r²SCAN predicts that Sc4Cr2O9 (No. 165) (temperature: 300) has a four-phonon scattering rate of heat-carrying phonons normalized to their total rate at 300 K (Boltzmann equation, r2SCAN functional) of 3.3 % and a Λ at κ_cum/κL = 0.5 (r2SCAN phonon BTE, 300 K) of 69.6 nm. r²SCAN predicts that Tb4Ga2O9 (No. 14) (temperature: 300) has a four-phonon scattering rate of heat-carrying phonons normalized to their total rate at 300 K (Boltzmann equation, r2SCAN functional) of 21.0 % and a Λ at κ_cum/κL = 0.5 (r2SCAN phonon BTE, 300 K) of 28.7 nm. r²SCAN gives RbNaAl2(CN2)4 (No. 18) (temperature: 300) a four-phonon scattering rate of heat-carrying phonons normalized to their total rate at 300 K (Boltzmann equation, r2SCAN functional) of 28.3 % and a Λ at κ_cum/κL = 0.5 (r2SCAN phonon BTE, 300 K) of 3.6 nm. r²SCAN gives Cd4Al6O12Te (No. 217) a four-phonon scattering rate of heat-carrying phonons normalized to their total rate at 300 K (Boltzmann equation, r2SCAN functional) of 9.0 %.